Simulation summary

compound  space group  functional  result  experiment
Sr3U2PuN6  #12  DFT (r2SCAN)  magnetisation 0.46 T; spin polarisation at Fermi level 77 %  -
NaCaVF6  #102  r²SCAN+U  magnetisation 0.19 T  -
K6Co3Br14  #143  r²SCAN+U+rVV10  magnetisation 0.018 T; spin polarisation at Fermi level 40 %  -
Pu3Br3F5  #189  r²SCAN+rVV10  magnetisation 0.70 T; spin polarisation at Fermi level 100 %  -
Ta4MoSe10  #160  r²SCAN+rVV10  magnetisation 0.10 T; spin polarisation at Fermi level -36 %  -
Ca16PdAl12  #8  DFT (r2SCAN)  magnetisation 0.009 T; spin polarisation at Fermi level 8 %  -
Li2MnCrSe4  #10  DFT (r2SCAN)  magnetisation 0.54 T; spin polarisation at Fermi level 100 %  -
Fe3Co  #65  DFT (r2SCAN)  magnetisation 2.48 T; spin polarisation at Fermi level -33 %  Fe3Co (phase not stated): saturation magnetisation 2.504 T (298 K)
Ag2Ni3F8  #12  r²SCAN+U  magnetisation 0.40 T  -
Sc8CoAu2  #12  DFT (r2SCAN)  magnetisation 0.049 T; spin polarisation at Fermi level 79 %  -
Zr3PdZn3  #44  DFT (r2SCAN)  magnetisation 0.12 T; spin polarisation at Fermi level -4 %  -
AlRhO2  #194  DFT (r2SCAN)  magnetisation 0.10 T; spin polarisation at Fermi level -58 %  -
KCe(SO4)2  #2  r²SCAN+U  magnetisation 0.073 T  -
LaCo4B  P6/mmm  DFT (r2SCAN)  magnetisation 0.64 T; spin polarisation at Fermi level -42 %  saturation moment per atom 0.533 μB (CeCo4B type)
Pd5Pt  #65  DFT (r2SCAN)  magnetisation 0.28 T; spin polarisation at Fermi level -46 %  -
BaCa4Zn  #123  DFT (r2SCAN)  magnetisation 0.004 T; spin polarisation at Fermi level -7 %  -
BaIr  #166  r²SCAN+rVV10  magnetisation 0.14 T; spin polarisation at Fermi level -26 %  -
W3O8  #65  r²SCAN+U  magnetisation 0.18 T; spin polarisation at Fermi level 85 %  -
Ba4GdCo3O12  #8  r²SCAN+U  magnetisation 0.30 T  -
MgFeRhPt  F-43m  DFT (r2SCAN)  magnetisation 0.90 T; spin polarisation at Fermi level -69 %  -
Y3Co13B2  #191  DFT (r2SCAN)  magnetisation 0.88 T; spin polarisation at Fermi level -67 %  -
Ce2GeTaN5  Cmc21  DFT (r2SCAN)  magnetisation 0.075 T; spin polarisation at Fermi level 6 %  -
C16H20NiO10  P-1  r²SCAN+rVV10  magnetisation 0.059 T  -
BaFeSn2F8  #2  r²SCAN+U  magnetisation 0.24 T  -